Simulation summary

Compound, Space group, Method, Result
RbYTe₂O₆, Pnma, MS2, cell volume V 727.2 Å³; number of atoms in the cell 40
Zn₆S₄SeTe, P3m1, r2SCAN, cell volume V (Z = 1) 257.9 Å³
LuAg2O4, I41/a, PBEsol, cell volume V (28 atoms) 336.8 Å³; volume per atom 12.03 Å³
GeBr·H₂O, Cm, r²SCAN+rVV10, cell volume V (20 atoms) 354.2 Å³
ZnBeSe₂, P3m1, PBE, cell volume V 81.60 Å³; number of atoms in the cell 4
perovskite-type Rh₃LaB, -, WC, cell volume V 76.12 Å³; number of formula units Z 1
AlTlSb₂, P4̄m2, PBEsol, cell volume V 131.2 Å³; number of atoms in the cell 4; volume per atom 32.79 Å³
Ni₂CoRuSi₈, Cmmm, GFN1-xTB (tight binding), cell volume V 355.4 Å³; number of atoms in the cell 24
BeMn₃Ta₂, R3̄m, OFR2, cell volume V (hexagonal axes) 221.9 Å³; number of atoms in the cell 18
ZrPt₈, I4/mmm, EAM (force field), cell volume V (18 atoms) 287.7 Å³; volume per atom 15.98 Å³
ZrTa3C4, Cmmm, MACE-MPA-0 (machine-learned potential), cell volume V (Z = 2) 185.2 Å³
SnInNb₂, P6̄m2, r2SCAN, cell volume V (12 atoms) 283.6 Å³
Hf₂Cr₂C₃, R3m, SG4, "cell volume V (hexagonal axes, 21 atoms) 235.0 Å³"
V₂HfCaO₈, I4̄m2, r²SCAN+D3(BJ), cell volume V (Z = 2) 296.6 Å³; volume per atom 12.36 Å³
LiYZr2N4, R-3m, r²SCAN+rVV10, cell volume V (hexagonal axes) 298.1 Å³; number of formula units Z 3; volume per atom 12.42 Å³
NaICl₆, R3̄, PET-MAD-S 1.6+D3(BJ) (machine-learned potential), cell volume V (hexagonal axes) 651.2 Å³; number of atoms in the cell 24
AlB₃N₄, Imm2, r²SCAN+rVV10, cell volume V (Z = 2) 157.8 Å³
aluminum nitride, Fd3̄, r2SCAN, cell volume V 3322 Å³; number of atoms in the cell 192; volume per atom 17.30 Å³
wolframite-type magnesium molybdate, -, r2SCAN, cell volume V 130.3 Å³; number of atoms in the cell 12
WAlInSe₆, P3̄1c, r2SCAN, cell volume V 422.4 Å³; number of atoms in the cell 18
Zr2SnSe5Te, Cm, r²SCAN+rVV10+SOC, cell volume V 492.9 Å³; number of formula units Z 2
Ga₂SrGe₂O₈, P3̄, PBEsol, cell volume V (Z = 1) 197.2 Å³
FeRh4ZnSn2, P4/mmm, MACE-MPA-0 (machine-learned potential), cell volume V 122.9 Å³; number of atoms in the cell 8; volume per atom 15.36 Å³
CsBSe3, P21/c, MACE-MPA-0+D3(BJ) (machine-learned potential), cell volume V 564.8 Å³; number of formula units Z 4